When Li₆CaCl₈ (Fm-3m, #225) is calculated with MACE-MPA-0 (machine-learned potential), the volume of the conventional unit cell (Z = 4) is 1167 Å³ and the volume per atom is 19.45 Å³. We ran r2SCAN+rVV10 on Ba₃Fe₂PbO₉ (P-3m1, #164) (remark: not the ground state) and found that its unit-cell volume is 197.2 Å³, its number of atoms in the cell is 15 and its volume per atom is 13.15 Å³. We ran DFT-r2SCAN on Bi2O3 (Cmc21) and found that its cell volume V (Z = 4) is 329.6 Å³. When MgSn₃PbSe₅ (Cm, #8) is calculated with DFT-HSE06, the volume of the conventional unit cell (Z = 2) is 532.4 Å³. We ran r2SCAN+rVV10 on Sc₃MgPtP₅ (R3m, #160) and found that its unit cell volume (hexagonal axes) is 542.1 Å³ and its number of formula units Z is 3. When InCuOTe (Pmm2, #25) is calculated with DFT-PBE, the unit cell volume (Z = 1) is 87.52 Å³. We ran DFT-r2SCAN on Ge₃Si₆C (Cm, #8) and found that its conventional cell volume is 375.9 Å³ and its number of formula units Z is 2. We ran r2SCAN+rVV10 on Zn₄Al₂Te₅ (I4₁/amd, #141) and found that its unit cell volume is 1255 Å³, its number of atoms in the cell is 44 and its volume per atom is 28.53 Å³. When In2Al4As3Sb3 (P3m1) is calculated with vdW-DF2, the conventional cell volume is 371.5 Å³, the number of formula units Z is 1 and the volume per atom is 30.96 Å³. When rhombohedral tetracesium lead hexabromide is calculated with MS2, the unit cell volume (hexagonal axes, 66 atoms) is 2880 Å³. We ran TPSS on Heusler Rh₂MnSn and found that its unit cell volume (16 atoms) is 243.3 Å³. We ran r2SCAN+SOC on Ba2Au3 (R-3m) and found that its unit cell volume (hexagonal axes, Z = 3) is 477.3 Å³.